DFT results

Compound & Space group & Theory & Remark & Result \\
\hline
Zn2ZrO4 & Imma & PBEsol+U & - & cell volume V 331.1 Å³; number of formula units Z 4 \\
Mn₂NiAuSb₂ & R3m & PET-OMat-S (machine-learned potential) & - & unit cell volume (hexagonal axes) 355.5 Å³; number of atoms in the cell 18 \\
TiTa₂NbSi₈ & Pmm2 & r2SCAN & - & cell volume V (Z = 1) 176.9 Å³; volume per atom 14.74 Å³ \\
Cu₃Ni & P4/mmm & r2SCAN & - & unit cell volume (4 atoms) 44.67 Å³ \\
LiPbGe & P6₃/mmc & r2SCAN & - & cell volume (6 atoms) 134.9 Å³ \\
Li₂AlSi & F4̄3m & r2SCAN & - & cell volume V 238.7 Å³; number of formula units Z 4; volume per atom 14.92 Å³ \\
Bi₇Sb & R3m & PBEsol & - & volume of the conventional unit cell (hexagonal axes) 818.7 Å³; number of atoms in the cell 24 \\
CsRbAuP & Ama2 & PET-MAD-S 1.6 (machine-learned potential) & - & cell volume V (16 atoms) 532.9 Å³; volume per atom 33.31 Å³ \\
SrCaAuAs & F4̄3m & r2SCAN+rVV10 & - & cell volume (Z = 4) 402.2 Å³ \\
HfTiGe2 & Amm2 & PBE & - & conventional cell volume 142.2 Å³; number of atoms in the cell 8 \\
TiZrN₂ & C2/m & PBEsol & - & unit cell volume 254.4 Å³; number of formula units Z 6 \\
Cd₈Ga₈AsP₇S₈ & P1 & r2SCANh & - & unit cell volume (Z = 1) 721.9 Å³ \\
Pd₃Pb₃Bi₄ & Fmmm & r2SCAN+rVV10 & - & unit-cell volume 4126 Å³; number of atoms in the cell 160 \\
Ta₅Nb & P4/mmm & HSE06 & - & cell volume V (Z = 1) 108.4 Å³; volume per atom 18.06 Å³ \\
Sn₃C₂Ge & I4̄m2 & LDA & - & unit cell volume 228.3 Å³; number of formula units Z 2; volume per atom 19.02 Å³ \\
Ba₂Ca₄SeTe₅ & C2/m & r2SCAN & - & cell volume V (Z = 2) 845.6 Å³; volume per atom 35.23 Å³ \\
vacancy-ordered double perovskite Cs₂TeCl₆ & - & r2SCAN+rVV10 & - & unit-cell volume 1117 Å³; number of atoms in the cell 36 \\
Pr₂Ti₃O₉ & C2 & r2SCAN & - & unit cell volume 692.7 Å³; number of atoms in the cell 56 \\
CuNbSe₂ & Pbca & r2SCAN+rVV10 & - & unit cell volume (Z = 8) 592.6 Å³ \\
Cs4Ni3Cr3S8 & Cmm2 & PBE & - & unit cell volume (36 atoms) 960.5 Å³; volume per atom 26.68 Å³ \\
Hf₂NP & R3̄m & PBE & - & unit cell volume (hexagonal axes, 12 atoms) 176.4 Å³; volume per atom 14.70 Å³ \\
ordered Pt₂Ge₀.₅Si₀.₅ & C2/m & MACE-MPA-0 (machine-learned potential) & doubtful & conventional cell volume (12 atoms) 194.4 Å³ \\
LaZnAs & P6₃/mmc & HISS & - & unit cell volume (6 atoms) 134.2 Å³ \\
Xe & P63/mmc & PBEsol+D3(BJ) & - & cell volume V 106.2 Å³; number of atoms in the cell 2 \\